First-principles data

monoclinic Ru2Ta6Ti (C2/m, monoclinic), Mössbauer signal from 99Ru nuclei; r²SCAN; isomer shift against Ru metal (Ru): 0.01 mm/s; quadrupole coupling (Ru): 0.46 mm/s; field gradient Vzz (Ru): 6.00 ×10²¹ V/m²; field gradient's asymmetry (Ru): 0.17
orthorhombic Am2LiCsO4 (Cmcm, orthorhombic); r²SCAN; nearest neighbours (Li–O): 1.97 Å; nearest neighbours (Am–O): 2.30 Å; nearest neighbours (Cs–O): 3.16 Å
TiWIr6 (P-6m2); r²SCAN; colour CIELAB (L*): 81; colour CIELAB (a*): 0.00; colour CIELAB (b*): -4; colour CIELAB (C*): 4
graphite/single-layer MoTe2 contact; r²SCAN+rVV10 with HSE06 band edges (remark: this method failed a lab check: a barrier's change between two contacts, against spectra); electron barrier: 0.882 eV; hole barrier: 0.494 eV
Na2LaPuSe4 (P2/m); r²SCAN+rVV10; hole mass (along b): 37 m_e; hole mass (along c): 42 m_e
Pt3Ga (I4/mcm), (001) surface, ending in half a plane of Pt over PtGa; r²SCAN; tensile surface stress averaged over directions: 1.5 N/m
polar lithium osmate; r²SCAN; volume: 9.8 Å³ per atom
rhombohedral BTO; r²SCAN (remark: signs depend on the cell's orientation); ions' part of the Pockels coefficient (r33): -21.2 pm/V; ions' part of the Pockels coefficient (r51): -16.9 pm/V; ions' part of the Pockels coefficient (r13): -9.74 pm/V; ions' part of the Pockels coefficient (r22): 3.10 pm/V